{"formula": "hexagonal tungsten phosphide", "sg": "#187", "xc": "DFT-PBEsol", "conventional cell volume [Å³]": 28.56, "number of atoms in the cell": 2}
{"formula": "triclinic FeInI4Br", "sg": "#1", "xc": "r2SCAN+U", "unit cell volume [Å³]": 353.9, "number of formula units Z": 1}
{"formula": "TaP", "sg": "P-6m2", "xc": "DFT-PBEsol", "volume of the unit cell (2 atoms) [Å³]": 30.99}
{"formula": "monoclinic strontium hafnium sulfide", "sg": "#12", "xc": "r2SCAN+rVV10", "cell volume (20 atoms) [Å³]": 482.0, "volume per atom [Å³]": 24.10}
{"formula": "cubic perovskite potassium trifluorozincate", "sg": "#221", "xc": "DFT-PBEsol", "unit cell volume (Z = 1) [Å³]": 66.13}
{"formula": "HfZr3O8", "sg": "Pmm2", "xc": "DFT-PBE", "volume of the unit cell [Å³]": 138.0, "number of formula units Z": 1}
{"formula": "alpha-PbO2-type germania", "xc": "AM05", "unit cell volume [Å³]": 113.5, "number of atoms in the cell": 12, "volume per atom [Å³]": 9.458}
{"formula": "CsHgInCl6", "sg": "P312", "xc": "DFT-HSE06", "unit cell volume [Å³]": 314.8, "number of formula units Z": 1}